According to r2SCAN meta-GGA, Tl2InTaS5 (Cc) has a magnetic moment of 0.00 μB/atom. According to r2SCAN meta-GGA, Ti4Ta3Nb4 (C2/m) has a magnetic moment of 0.00 μB/atom. At the r2SCAN+rVV10 level, Ba2CuCl6 (P21/c) shows a magnetisation of 0.048 T. At the HSE06 hybrid DFT level, ilmenite-type manganese metagermanate shows a calculated least direct gap of 3.60 eV and a calculated band gap with spin-orbit coupling of 3.50 eV. According to r2SCAN meta-GGA, HfTiGe (P-62m) has a reflectance (450 nm) of 38 %, a reflectance (550 nm) of 52 %, a reflectance (633 nm) of 55 % and a reflectance (650 nm) of 55 %. At the r2SCAN meta-GGA level, Ba2RuIr3O12 (Cm) shows a mean Bader basin volume (Ba) of 28.0 Å³, a mean Bader basin volume (Ru) of 9.6 Å³, a mean Bader basin volume (Ir) of 11.3 Å³ and a mean Bader basin volume (O) of 12.9 Å³. According to r2SCAN+rVV10, I4/mmm Gd2BiO2(001) on Pnma Sb2Se3(100) has a shortest distance across of 2.83 Å and an interface dipole of -1.38 eV. According to r2SCAN meta-GGA, Cs2AuSb (Cmcm) (remark: doubtful) has an electron effective mass of 0.63 m_e. At the HSE06 + spin-orbit coupling level, mobile holes (h⁺) in SrYAuSe3 (P2_1/m) shows a Seebeck coefficient at 300 K (doping 1e+18 per cm³) of 501 μV/K, a Seebeck coefficient at 300 K (doping 1e+19 per cm³) of 306 μV/K, a Seebeck coefficient at 300 K (doping 1e+20 per cm³) of 133 μV/K and a Seebeck coefficient at 300 K (doping 1e+21 per cm³) of 14 μV/K. At the r2SCAN meta-GGA level, ScNi4 (C2/m) shows a states at the Fermi level per eV per atom of its element (Sc 3d) of 0.36 and a states at the Fermi level per eV per atom of its element (Ni 3d) of 0.77. According to r2SCAN meta-GGA, KGd2AgS4 (Cmcm) has a density of 4.99 g/cm³, an energy above competing phases of 9 meV/atom and a cohesive energy of 4.78 eV/atom. According to HSE06 hybrid DFT, D022 niobium trialuminide (I4/mmm) (remark: without LO-TO splitting) has a highest zone-center phonon of 364 cm-1. At the r2SCAN+rVV10 level, ordered Ba0.5Ca0.5Se (R3m) shows a field gradient Vzz (Ba) of -10.6 ×10²¹ V/m², a field gradient's asymmetry (Ba) of 0.00, a quadrupole coupling size (Ba) of 60.3 MHz, a highest NQR line (Ba) of 30.2 MHz, a field gradient Vzz (Ca) of 0.34 ×10²¹ V/m² and a field gradient's asymmetry (Ca) of 0.00. At the r2SCAN meta-GGA level, W2Mn3Fe (P6_3/mmc) shows a field gradient Vzz (Fe) of -2.14 ×10²¹ V/m² and a field gradient's asymmetry (Fe) of 0.96. At the rVV10 level, HfSTe (R-3m) shows a lowest optical phonon at the zone centre (negative if imaginary) of 17.71 cm⁻¹. At the r2SCAN meta-GGA level, HfZr6Ti (Amm2) shows a field gradient Vzz (Hf) of 10.1 ×10²¹ V/m², a field gradient's asymmetry (Hf) of 0.11, a quadrupole coupling size (Hf) of 824 MHz, a highest NQR line (Hf) of 176 MHz, a field gradient Vzz (Ti) of 1.53 ×10²¹ V/m² and a field gradient's asymmetry (Ti) of 0.07. At the GGA-PBEsol level, a neutral missing Ni atom in TaCo2Ni (P4/mmm) (32-atom cell) shows a density of states within about 0.4 eV of the Fermi level of 0.782 states/eV per atom, a spin polarisation near the Fermi level of -30.81 %, a net spin moment of the cell of 5.507 μB and a largest spin moment on one atom of 0.385 μB. Measurements on NbGe2 (CrSi2 type, P6222) find a density of 8.2 g/cm³ (x-ray density). At the r2SCAN meta-GGA level, NbGe2 (I4/mmm) shows a density of 8.11 g/cm³, an energy above competing phases of 85 meV/atom, a cohesive energy of 4.97 eV/atom and a states at Fermi level of 0.29 per eV per atom. According to r2SCAN meta-GGA, Sc3O3N (P21/m) has a gap slope with pressure of -3.1 meV/GPa, a calculated gap slope with log volume of 0.57 eV, a calculated least direct gap slope with log volume of 0.77 eV and a hydrostatic bulk modulus of 187 GPa. According to HSE06 hybrid DFT, CuCd2GaSe4 (I-4) (-1.2% biaxial strain in the (110) plane) has a lowest optical phonon at the zone centre (negative if imaginary) of 50.02 cm⁻¹. According to r2SCAN meta-GGA, YTa2Al4 (I4/mmm) has a wavelength (dip in reflectance) of 670 nm and a reflectance (dip in reflectance) of 49 %. According to r2SCAN+U, CaPuV2O8 (I-4m2) has an other spins edge below the valence band top of 0.20 eV and an other spins edge above the conduction band bottom of 0.94 eV. At the r2SCAN meta-GGA level, the wurtzite-derived Mg2PN3(100) surface (outermost layer Mg, subsurface N, from the bulk band edges) shows a surface electron affinity of -0.50 eV. According to r2SCAN+rVV10, VS2 (R-3m) has a log moment slope with log volume of 1.04 and a hydrostatic bulk modulus of 33.0 GPa. At the r2SCAN meta-GGA level, PdPtZn6 (P4/mmm) shows a reflectance (450 nm) of 55 %, a reflectance (550 nm) of 59 %, a reflectance (633 nm) of 75 % and a reflectance (650 nm) of 76 %. At the N12 level, AuInSn2 (P4/mmm) shows a lowest optical phonon at the zone centre (negative if imaginary) of 44.25 cm⁻¹. At the r2SCAN meta-GGA level, the LaZn4(110) surface (Cmcm) (10.6 Å film) shows a mean distance to the nearest neighbour of 2.636 Å, a distance between the film's outermost nuclei of 8.612 Å and a shortest distance between two atoms of 2.464 Å. According to r2SCAN meta-GGA, Mg3Nb2O8 (Cmce) has an electron Frohlich coupling of 4.15, an electron polaron binding of 355 meV and a mean longitudinal polar phonon of 81 meV. At the HSE12s level, Co5B2 (C2/c) (remark: doubtful: the cell isn't fully relaxed) shows a magnetic moment of 1.33 μB/atom. At the r2SCAN+U level, NiSb(PO4)2 (P2_1/m) shows a volume of 12.0 Å³/atom. At the r2SCAN meta-GGA level, changoite (Na2Zn(SO4)2·4H2O) shows a mean on site force constant (Na) of 49 N/m, a mean on site force constant (Zn) of 149 N/m, a mean on site force constant (H) of 260 N/m, a mean on site force constant (S) of 1235 N/m and a mean on site force constant (O) of 425 N/m. At the perturbation theory (r2SCAN) level, Ag2ZnO2 (C2/c) shows an electronic permittivity, as AMSET was given it of 5.5.